Computed values

1. orthorhombic Y3C (Immm): r2SCAN+rVV10 (remark: without LO-TO splitting) highest-frequency Γ mode without LO–TO splitting 380 cm^-1
2. monoclinic CuGeO3 (C2/m), at 600 K: r2SCAN+rVV10 κL ∥ a (within one 100 nm grain) 2.0 W m⁻¹ K⁻¹, κL ∥ b (within one 100 nm grain) 10 W m⁻¹ K⁻¹, κL ∥ c (within one 100 nm grain) 1.6 W m⁻¹ K⁻¹
3. monoclinic Sc5O2 (C2/c): DFT-r2SCAN highest magnetic moment on any atom 0.27 μB, spontaneous magnetization 0.00 T, magnitude of the spin polarization at the Fermi level 0.00 %
4. orthorhombic KCdF3 (Pnma): DFT-r2SCAN square root of the a-axis mean-square displacement of F at 298 K 0.156 angstrom, rms displacement u_rms of F along [010] at T = 298 K 0.159 angstrom, root mean square atomic displacement (F, ∥ c, 298 K) 0.153 angstrom
5. Ti (0001) on KAgO (101): r2SCAN+rVV10 with HSE06 band edges (remark: this method failed a lab check: a barrier's change between two metals on one substrate) electron barrier height 0.761 eV, hole barrier height 2.20 eV
6. trigonal Bi4Sb2S3 (P-3m1): PET-OMAD-S+D3(BJ) (machine-learned potential) enthalpy of formation -0.2 eV/atom
7. tetragonal SnPt2Pu2 (P4/mbm): PBEsol+SOC net magnetic moment μ 1.8 μB/atom
8. orthorhombic Al2Se2S (Imm2): r2SCAN+rVV10 and r2SCAN frequency of the strongest IR mode 311 cm^-1, IR intensity of the most intense mode 619 km/mol, total infrared absorption intensity 1996 km/mol, highest polar longitudinal optical phonon frequency 545 cm^-1
9. trigonal Ag2RbSbS4 (P3_221): DFT-HSE06 calculated minimum direct band gap 1.85 eV, bandgap calculated with spin–orbit coupling (SOC) 1.72 eV, calculated lowest direct energy gap with spin–orbit effects 1.84 eV
10. Co2PtSi2 (P4/mbm): DFT-r2SCAN principal EFG component Vzz at the Co site -2.51 ×10²¹ V/m², quadrupole asymmetry parameter for cobalt 0.76, magnitude of CQ(Co) 25.5 MHz, highest Co NQR frequency 5.13 MHz, principal EFG component Vzz at the Si site 1.69 ×10²¹ V/m², quadrupole asymmetry parameter for silicon 0.87
11. interface between Co (0001) and CaO (110): r2SCAN+rVV10 with HSE06 band edges electron barrier height 2.00 eV
12. orthorhombic Co2Sc6Ge (Immm): DFT-r2SCAN free-carrier plasma frequency 1.51 eV, root mean square (RMS) electron velocity on the Fermi surface 1.98 ×10⁵ m/s, bulk resistivity × electron mean free path 46.0 ×10⁻¹⁶ Ω m², ħω_p,min 1.09 eV, highest plasma frequency ωp in any direction 1.73 eV, product of resistivity and electron mean free path along the most favourable axis 37.3 ×10⁻¹⁶ Ω m²
13. LiH (Fm-3m): DFT-r2SCAN vibrational free energy at 50 K 115 meV atom⁻¹, vibrational free energy at 100 K 114 meV atom⁻¹, vibrational free energy at 200 K 112 meV atom⁻¹, vibrational free energy at 298 K 104 meV atom⁻¹, vibrational free energy at 600 K 56 meV atom⁻¹, vibrational free energy at 1000 K -57 meV atom⁻¹
14. monoclinic SnGe2Si3N8 (Cc): DFT-PBEsol average high-frequency dielectric constant 4.898, directionally averaged long-wavelength refractive index 2.213
15. monoclinic Zn2MgSTeSe (C2): optB88-vdW hole effective mass mh* harmonically averaged over directions 0.340 m_0
16. tetragonal Sc16Ge11Te (P-4): DFT-r2SCAN (remark: the magnetic order is undecided) net magnetic moment μ 0.1 μB/atom
17. monoclinic CoPO4 (Cc): r2SCAN+U+rVV10 (remark: not an altermagnet) maximum spin polarization of the current over all directions 0.00 %, maximum altermagnetic splitting ΔE_max 0.00 eV, average altermagnetic spin splitting 0.000 eV
18. Cs3LiHg2F9 (P-3m1): DFT-HSE06 magnitude of the largest Hg magnetic moment within atomic spheres 0.16 μB, magnitude of the largest F magnetic moment within atomic spheres 0.12 μB
19. orthorhombic WMg3N4 (Pmn2_1): DFT-r2SCAN (remark: signs depend on the cell's orientation) r13 (ionic) 0.02 pm/V, r51 (ionic) 0.01 pm/V, r33 (ionic) -0.79 pm/V, r42 (ionic) 0.15 pm/V, r23 (ionic) 0.30 pm/V
20. cubic NdN (Fm-3m): DFT-r2SCAN ⟨V_Bader⟩(Nd) 17.7 Å3, ⟨V_Bader⟩(N) 16.6 Å3
21. cubic Mn4WTa (F-43m): DFT-r2SCAN ε′(633 nm) -0.43, imaginary part of the relative permittivity at 633 nm 33
22. InGa3S2Se4 (Cm): DFT-HSE06 (remark: doubtful: it includes the strain energy of another functional's geometry) excess enthalpy over a mechanical mixture of I41md In2SSe2 and I41md Ga2SSe2 0.565 meV atom⁻¹
23. monoclinic PdBa4 (P2/m): r2SCAN+rVV10 enthalpy of formation -0.3 eV/atom
24. trigonal PaLi2F6 (P-31m): DFT-r2SCAN atomic volume 12 Å^3/atom
25. Zr5NbC5 (C2/m), (001) surface, ending in half a plane of Zr over ZrC: DFT-r2SCAN direction-averaged surface stress (tensile positive) 1.3 N/m
26. defect chalcopyrite Al2ZnSe4, zinc-on-aluminum antisite, site 2b at 0 0 0.5: r2SCAN with HSE06 band edges (remark: further charges may be stable) number of unpaired electrons per defect of charge 0 1, number of unpaired electrons per defect of charge -1 0.00
27. amorphous Zr0.62Ba0.38O1.62: r2SCAN+rVV10 (remark: a learned potential made the glass) glass-limit thermal conductivity at 300 K from Cahill's formula 0.72 W m⁻¹ K⁻¹, high-temperature k_min from the Cahill model 0.77 W m⁻¹ K⁻¹, longitudinal acoustic (LA) sound velocity vLA 4.44 km s⁻¹, transverse sound velocity 2.27 km s⁻¹
28. Al2SeO6 (Pnnm): DFT-r2SCAN minimum Se–O interatomic distance 1.75 angstrom, minimum Al–O interatomic distance 1.86 angstrom
29. monoclinic InYLa2O6 (P2_1/c): DFT-r2SCAN mean on-site force constant Φii of La 178 N/m, mean on-site force constant Φii of Y 265 N/m, mean on-site force constant Φii of In 260 N/m, mean on-site force constant Φii of O 140 N/m
30. tetragonal InAuTe2 (I-42m): r2SCAN and r2SCAN+rVV10 (remark: signs depend on the cell's orientation) r41 (ionic) 0.66 pm/V, r63 (ionic) -0.02 pm/V
31. monoclinic C16H12F4N2 (P2_1/c): r2SCAN+rVV10 energy above the ground-state hull 349 meV atom⁻¹, E_coh 5.07 eV/atom, theoretical density 1.58 g/cm³
32. tetragonal CuBiGdO4 (I4mm): r2SCAN+U+rVV10 energy above the ground-state hull 31 meV atom⁻¹, theoretical density 8.78 g/cm³, E_form (SOC) -2.010 eV/atom